PbPSe3 (P21/c)
functional: PBE
unit cell volume (Z = 4): 548.5 Å³

Fe4S3F5 (Cmcm)
functional: PBEsol
remark: not the ground state
cell volume V: 678.3 Å³
number of formula units Z: 4

TaVS5 (I4mm)
functional: SevenNet-l3i5 (machine-learned potential)
unit cell volume (14 atoms): 446.2 Å³

YSc2Al9 (P4/mmm)
functional: r2SCAN
unit cell volume (Z = 1): 212.5 Å³

FeGaAlSe4 (I-4)
functional: r2SCAN
unit cell volume (14 atoms): 342.9 Å³

NbW3Mo (Fmm2)
functional: PBEsol
unit cell volume: 318.4 Å³
number of atoms in the cell: 20
volume per atom: 15.92 Å³

Be2SnPbP4 (I-4)
functional: PBEsol
unit cell volume (Z = 2): 319.5 Å³

cadmium selenide (P4_2/mnm)
functional: r2SCAN+rVV10
cell volume V: 238.6 Å³
number of atoms in the cell: 8

Mg3MnNi8 (R3m)
functional: r2SCAN
volume of the unit cell (hexagonal axes): 454.3 Å³
number of atoms in the cell: 36

Zr4RuNi (P4/mmm)
functional: PET-OMat-S (machine-learned potential)
conventional cell volume (6 atoms): 113.3 Å³

MgZn4O5 (R3m)
functional: PBE
unit cell volume (hexagonal axes): 368.8 Å³
number of formula units Z: 3
volume per atom: 12.29 Å³

tin monoxide (Pmn2_1)
functional: rev-vdW-DF2
unit cell volume (4 atoms): 76.14 Å³

RuRhP (F-43m)
functional: r2SCAN
cell volume (Z = 4): 167.5 Å³

Zr2CuAu3 (P4mm)
functional: PBEsol
unit-cell volume: 105.1 Å³
number of formula units Z: 1

InGa3Sb2As2 (R3m)
functional: vdW-DF2
unit cell volume (hexagonal axes): 747.5 Å³
number of atoms in the cell: 24

SnSi2O6 (C2)
functional: rigid-ion Morse (force field)
volume of the conventional unit cell: 266.8 Å³
number of atoms in the cell: 18
volume per atom: 14.82 Å³